DFT results

When PbZn(BO3)Br [P3, No. 143] is calculated with r2SCAN meta-GGA, the net moment is 0.00 μB/formula unit.

When CsCl-type CoSi [Pm-3m, No. 221] is calculated with r2SCAN meta-GGA, the net moment is 0.9 μB/formula unit.

We ran r2SCAN+rVV10 on CsLuCdSe3 [Cmcm, No. 63] and found that its net moment is 0.00 μB/formula unit.

We ran r2SCAN+rVV10 on HfNF [R-3m] and found that its net moment is 0.00 μB/formula unit.